Simulation summary

formula & space group & functional & remark & result & experiment \\
\hline
cubic Cl6 Cs2 Li1 Pu1 & Fm-3m & r2SCAN+rVV10 & - & theoretical min. direct gap 1.12 eV; theoretical electronic band gap E_g with SOC included 0.84 eV & - \\
tetragonal Cu1 Gd1 Ni1 Si2 & I-4m2 & r2SCAN meta-GGA & - & theoretical bandgap energy 0.00 eV & - \\
hexagonal Pr(OH)3 & - & r2SCAN meta-GGA & - & shear modulus of elasticity 24.8 GPa; Young's modulus E 66.4 GPa; Poisson's ratio (μ) 0.34; density 4.63 g/cc; K 67.4 GPa; universal anisotropy index A^U 0.83 & density = 4.69 g/cm³ \\
Fm-3m VN(100) on P42/mnm SnO2(110) & - & r2SCAN+rVV10 & this method failed a lab check: work of separation & work of separation 1.62 J/m² & - \\